DFT results

[DFT-r2SCAN] Ba4Mg4AlGa3 in I4mm, tetragonal, -0.75% strain applied along the [110] axis: strain energy = 0.370 meV per atom, uniaxial tensile stress (negative in compression) = -0.354 GPa
[rev-vdW-DF2] LaZnGeI in R-3m, +3.6% biaxial strain in the (0001) plane: strain energy = 19.34 meV per atom, mean in-plane stress σ_∥ (positive = tensile) = 2.979 GPa
[DFT-PBEsol] Ti3Te4 in R-3, +2% biaxial strain in the (0001) plane, other dimensions held: strain energy = 4.107 meV per atom, mean in-plane stress σ_∥ (positive = tensile) = 1.173 GPa
[SevenNet-l3i5 (machine-learned potential)] scheelite-type zirconium germanate, +6.75% [100]/[001] shear strain: strain energy = 9.943 meV per atom, shear stress τ = 4.306 GPa